Simulation summary

formula; symmetry; method; electrons per atom (filled shells, C 2p); band centre from the valence band top (filled shells, C 2p) [eV]; electrons per atom (filled shells, P 3p); band centre from the valence band top (filled shells, P 3p) [eV]; electrons per atom (filled shells, O 2p); band centre from the valence band top (filled shells, O 2p) [eV]
C3H8CaNO7P; P2_1; r2SCAN+rVV10; 2.4; -5.31; 1.1; -4.47; 5.0; -2.61